First-principles data

orthorhombic Ti₂NbMoS₈ [Pmm2, orthorhombic] by rev-vdW-DF2 -> R at 589 nm 33.04 %, n(589 nm) 3.426, n(193 nm) 1.370, extinction coefficient k at 193 nm 1.945
tetragonal Cu₂Ge₂SSe₃ [I4/mmm, tetragonal], at 4 GPa by DFT-r2SCAN -> R at 589 nm 57.31 %, n(589 nm) 3.478, extinction coefficient k at 589 nm 3.541, n(193 nm) 1.292, extinction coefficient k at 193 nm 1.880
rhombohedral CaAg₄P₂ [R3̄m, rhombohedral] by DFT-r2SCAN -> R at 589 nm 47.44 %, n(589 nm) 4.142, extinction coefficient k at 589 nm 2.254, n(193 nm) 1.367, extinction coefficient k at 193 nm 1.729
tetragonal MoCuAl₂ [P4/mmm, tetragonal], +2.4% biaxial strain in the (100) plane by DFT-r2SCAN -> R at 589 nm 41.87 %, n(589 nm) 2.997, extinction coefficient k at 589 nm 2.156, n(193 nm) 2.032, extinction coefficient k at 193 nm 2.528